Calculated properties

At the r2SCAN+rVV10 with HSE06 band edges level, a native Se interstitial (Se_i) in ordered GeSe0.25S0.75 in P-1 (under the most favorable growth conditions for the defect) (remark: further charges may be stable) shows a defect formation energy ΔHD,q (q = +2, EF = EV) of 1.64 eV and a defect formation energy ΔHD,q (q = -2, EF = EV) of 4.06 eV.

At the r2SCAN meta-GGA level, α-iron tetraphosphide shows a stiffness coefficient c46 of 18.9 GPa.

According to PET-OMat-S (machine-learned potential), ordered Si0.5Ge0.5 in P-6m2 (+2.4% shear, axes [0001] and [11-20]) has a frequency of the lowest Γ-point optical mode (negative values denote imaginary frequencies) of 66.10 cm⁻¹.

According to r2SCAN meta-GGA, liberite (lithium beryllium silicate) (at 300 kelvin) has a 100 × F_cubic/F_harmonic at classical thermal displacements of 15, a 4ph percentage of the scattering rate of heat-carrying modes of 3 and a percent of lattice heat conduction due to interband phonon tunneling of 2.

At the r2SCAN meta-GGA level, MnP-type NiSi in Pnma shows a r2SCAN resistivity of a square wire of width 8 nm at 300 K of 17.0 micro-ohm cm.

At the r2SCAN meta-GGA level, LaAu3F12 in R-3c shows a Vzz(La) of -2.81 ×10²¹ V/m², an asymmetry parameter η of the La EFG tensor of 0.00, a La quadrupolar coupling constant CQ (absolute value) of 14.0 MHz and a frequency of the uppermost La NQR line of 3.00 MHz.

At the r2SCAN meta-GGA level, SrPtAl3 in Pnma shows an Im ε_inter at ħω = 3 eV of 14 and an Im ε_inter at ħω = 5 eV of 6.4.

At the r2SCAN meta-GGA level, Ba4SrAl6 in P-6m2 shows an unscreened Drude plasma frequency ħω_p of 2.35 eV, a ħω of the lowest plasmon of 10.09 eV, a plasmonic figure of merit −ε′/ε″ at 633 nm of 0.03, a solar absorptivity of the opaque material of 47 %, a luminous transmittance of a 10 nm thick film of 31 % and a width of the photon-energy range with hyperbolic dispersion of 0.00 eV.

According to r2SCAN meta-GGA, Sc2TiCo2 in C2/c has a density of electronic states at εF of 0.88 per eV per atom.

At the HSE06 hybrid DFT level, Sr at the Cs position (Sr_Cs) in CsMgH3 in R-3m (Wyck. 6c, x/a = 0, y/b = 0, z/c = 0.21) (remark: further charges may be stable) shows a (0/+1) CTL above the VBM of 3.59 eV and a donor ionization energy (0/+1) of 0.09 eV.

According to r2SCAN+rVV10, ordered VSe0.5S1.5 in C2/m has a computed single-layer band gap of 0.00 eV.

According to r2SCAN shifted to the HSE06 gap, Cs2AmO4 in I4/mmm has a computed absorption onset energy minus bandgap of 0.20 eV, a photon energy hν at the 10 per micron onset of direct absorption of 2.25 eV and an ideal solar conversion efficiency of a 0.5 micron thick PV cell without phonon-assisted absorption of 22.1 %.

According to r2SCAN meta-GGA, CoNi2Pt6 in P-1 has a magnetization of 0.57 T and a Fermi-level spin polarization of -51 %.

According to r2SCAN meta-GGA, Ca8LaPt6 in R-3 has an intensity reflection coefficient at 450 nm of 43 %, an intensity reflection coefficient at 550 nm of 29 %, an intensity reflection coefficient at 633 nm of 47 % and an intensity reflection coefficient at 650 nm of 52 %.

At the HSE06 hybrid DFT level, HfS3 (hafnium trisulphide) in Cmcm shows a computed VBM–CBM gap of 1.79 eV. Experiment gives HfS3 (ZrSe3 type, P21/m) an optical gap of 1.95 eV (diffuse reflectance spectroscopy).

At the r2SCAN+rVV10 level, La4BiAsSe2 in P2/m shows a N(EF) including spin-orbit coupling of 0.43 per eV per atom.

At the DFT (PBEsol) level, TiFe4In in F-43m (remark: doubtful) shows a ΔHf of -0.19 eV per atom.

At the r2SCAN meta-GGA level, Mg2CdTe3 in Cc shows a Fröhlich α for holes of 1.1 and a dimensionless Fröhlich coupling strength for conduction electrons of 0.52.

According to DFT (PBEsol), the (110) surface plane of Sc5Co4Ga in P4/mmm (d_slab = 6.6 Å) has a D(E) averaged from about 0.2 eV below to about 0.2 eV above EF of 0.885 states/eV per atom and a highest spin moment of any atom of 0.000 Bohr magnetons.

According to r2SCAN+rVV10, F-43m CdSe (110) with an I-42m Cu2HgGeS4 (110) overlayer has a work of separation (WoS) of 0.745 J m-2, a shortest film–substrate distance of 2.31 Å and an interface dipole of 0.441 eV.

According to the study of a defect (r2SCAN, along one configuration coordinate), Mo at the Bi position (Mo_Bi) in Bi4O4Se3 in Amm2 has a FWHM of the defect emission band at 300 K of 0.50 eV and a Huang-Rhys factor of the defect of 19.4.

According to r2SCAN meta-GGA, Hf2GeP in P63/mmc has a plasma frequency of 3.86 eV, a root-mean-square Fermi velocity of 4.48 ×10⁵ m/s, a ρ·λ of 15.3 ×10⁻¹⁶ Ω m², a plasma frequency along the direction where it is lowest of 2.83 eV, a largest principal plasma frequency of 4.29 eV and a ρ0λ along the best axis of 12.3 ×10⁻¹⁶ Ω m².

At the r2SCAN+rVV10 level, InNbF8 in Cmmm shows a ΔHf of -3.06 eV per atom.

At the r2SCAN+rVV10 level, C13H12ClCuN9S in Cmc2_1 shows a H 1s orbital occupancy per atom of 0.6, an occupied H 1s band centre relative to the VBM of -7.71 eV, a S 3p orbital occupancy per atom of 4.4, an occupied S 3p band centre relative to the VBM of -1.61 eV, a Cl 3p orbital occupancy per atom of 5.7 and an occupied Cl 3p band centre relative to the VBM of -1.59 eV.

According to r2SCAN meta-GGA, HfCu8Au3 in R3m has a 400–700 nm absorption cross section per volume of a sphere in water in the small-particle limit of 16 μm²/μm³ and a 700–1350 nm absorption cross section per volume of a sphere in water in the small-particle limit of 4.4 μm²/μm³.

At the HSE06 + spin-orbit coupling level, the interface of AlP with Al0.375Ga0.625As0.1875P0.8125 on In0.0625Ga0.9375P(001) shows a conduction band offset Ec(Al0.375Ga0.625As0.1875P0.8125) − Ec(AlP) of 0.382 eV, a valence band offset Ev(AlP) − Ev(Al0.375Ga0.625As0.1875P0.8125) of -0.532 eV, a computed band gap of AlP of 2.25 eV and a computed band gap of Al0.375Ga0.625As0.1875P0.8125 of 2.10 eV.

At the r2SCAN+rVV10 with HSE06 band edges level, I4/mmm Cs2HgO2 (110) covered by Pnma Co2Si (001) (remark: this method failed a lab check: a barrier's change between two metals on one substrate) shows an electron barrier height of 0.594 eV and a hole barrier height of 2.81 eV.

According to evGW0@r2SCAN, In7GaSe4S4 in P3m1 (+1.5% biaxial strain in the (0001) plane) has a computed Eg (direct) of 1.258 eV.

At the r2SCAN meta-GGA level, Rb4AuO4 in I4/m shows a Rb 4p orbital occupancy per atom of 5.9, an occupied Rb 4p band centre relative to the VBM of -10.49 eV, an Au 5d orbital occupancy per atom of 8.6, an occupied Au 5d band centre relative to the VBM of -4.84 eV, an O 2p orbital occupancy per atom of 5.1 and an occupied O 2p band centre relative to the VBM of -1.65 eV.

At the r2SCAN meta-GGA level, La5Pb3P in P6_3/mcm shows a compression modulus of 53 GPa.

At the r2SCAN meta-GGA level, Ti5VCo4 in P4/mmm shows an orbital-resolved DOS at EF for Ti 3d (eV⁻¹ per Ti atom) of 0.76, an orbital-resolved DOS at EF for V 3d (eV⁻¹ per V atom) of 1.28 and an orbital-resolved DOS at EF for Co 3d (eV⁻¹ per Co atom) of 0.20.

According to r2SCAN + spin-orbit coupling, CsKCd2P2 in P-3m1 has a spin-orbit-induced spin splitting in the valence band of 0.00 meV, a spin-splitting parameter α of the valence band of 0.00 eV Å, a spin-splitting energy ΔE (CB) of 0.00 meV and a linear spin-splitting coefficient of the conduction band of 0.00 eV Å.